DFT results

ZnPb2Se2Te in P-3m1
functional: PET-MAD-S 1.6 (machine-learned potential)
volume of the conventional unit cell: 162.8 Å³
number of formula units Z: 1

Mo2ScSi2 in P4/mbm
functional: DFT-HSE06
volume of the conventional unit cell: 150.8 Å³
number of atoms in the cell: 10
volume per atom: 15.08 Å³

Rh4ZrSc3AsTe3 in P-43m
functional: DFT-r2SCAN
volume of the conventional unit cell (12 atoms): 241.8 Å³

KF3 in R-3m
functional: PET-MAD-S 1.6 (machine-learned potential)
volume of the conventional unit cell (hexagonal axes, Z = 3): 176.5 Å³

NiIrSi in F-43m
functional: MACE-MPA-0 (machine-learned potential)
volume of the conventional unit cell: 171.9 Å³
number of formula units Z: 4

CaMgPI in R3m
functional: MACE-MPA-0+D3(BJ) (machine-learned potential)
volume of the conventional unit cell (hexagonal axes, Z = 3): 308.2 Å³
volume per atom: 25.68 Å³

Tl4RaSe7 in Pmn21
functional: r2SCAN+rVV10
volume of the conventional unit cell: 736.3 Å³
number of formula units Z: 2

discandium trisulfide in Fddd
functional: DFT-PBEsol
volume of the conventional unit cell (Z = 16): 1642 Å³
volume per atom: 20.53 Å³

KInHf2Se6 in Amm2
functional: PET-OMat-S (machine-learned potential)
volume of the conventional unit cell (20 atoms): 587.6 Å³

FeTiO3 in Cc
functional: r2SCAN+U
volume of the conventional unit cell: 210.6 Å³
number of formula units Z: 4

PdAu6 in P4/mmm
functional: HISS+SOC
volume of the conventional unit cell (Z = 1): 128.3 Å³

SbTe2 in P-3m1
functional: r2SCAN+D4
volume of the conventional unit cell (Z = 1): 96.42 Å³